At the HSE06 level, Pr₅InAs₄ (Cmcm) (remark: 4f levels left out) shows a calculated band gap of 0.0 eV. At the r2SCAN+rVV10 level, La₂Co₄Sb₃As (Amm2) shows a calculated band gap of 0.0 eV. At the PBEsol+DMFT level, Ti₂TaV₃C₄ (P3̄m1) (at 12 gigapascals) shows a calculated band gap of 0.0 eV. According to PBEsol, a (100)-oriented CaPtAuAl₂ surface (P4/nmm) (thickness t = 4.3 Å) has a calculated band gap of 0.0 eV. At the HSE06 level, La4Pt2Pd2As3P (C2) (-2% biaxial strain in the (001) plane) shows a calculated band gap of 0.0 eV. At the r2SCAN level, Pd₄CuIn₅ (P3m1) shows a calculated band gap of 0.0 eV. At the evGW0@PBEsol level, CsLiTeCl₆ (P312) shows a calculated band gap of 5.3 eV. According to r2SCAN, C15 TaV₂ has a calculated band gap of 0.0 eV. Experimentally, TaV2 (Fd-3m) has a band gap of 0 eV (C-15, a metal, no gap).